Calculated properties

According to r2SCAN with HSE06 band edges, a magnesium antisite on the beryllium site (Mg$_{Be}$) in monoclinic MgBe$_{2}$S$_{3}$ in No. 9 (Wyckoff position 4a at (0.5, 0.24, 0.99), chemical potentials most favourable to the defect) has a defect formation energy E^f for a mid-gap Fermi level of 0.29 eV. According to r2SCAN with HSE06 band edges, Er on Ag's site in Ag2SiO3 in P212121 (site 4a at 0.1 0.13 0.62, in equilibrium with the phases into which the crystal would decompose) (remark: further charges may be stable) has a defect formation energy E^f for a mid-gap Fermi level of 2.31 eV.